First-principles data

When monoclinic GeSb (space group C2/m) is calculated with r2SCAN+rVV10, the vibrational entropy S_vib at T = 50 K is 12.6 J/(mol K), the vibrational entropy S_vib at T = 100 K is 31.0 J/(mol K), the vibrational entropy S_vib at T = 200 K is 59.0 J/(mol K), the vibrational entropy S_vib at T = 298 K is 77.4 J/(mol K), the vibrational entropy S_vib at T = 600 K is 111.4 J/(mol K) and the vibrational entropy S_vib at T = 1000 K is 136.6 J/(mol K).
When monoclinic Cd2Si2P3As (space group C2) is calculated with PET-OMAD-S (machine-learned potential), the min. optical phonon freq. at Γ (imag. as negative) is 56.26 1/cm, the average linear thermal expansion coefficient at 300 K is 4.699 ppm/K, the average Grüneisen parameter at 300 K is 0.648, the isobaric heat capacity Cp at T = 300 K is 174.32 J/(mol K) and the absolute entropy at 298.15 K is 228.72 J/(mol K).